Computed values

Q: What does HSE06 give for C14H18Ag2Br4N2 (P2_1/c, No. 14)?
A: The calculated band gap is 3.0 eV.

Task: estimate the r2SCAN+rVV10 result for C22H36N4O12 (P-1).
Answer: calculated band gap 3.0 eV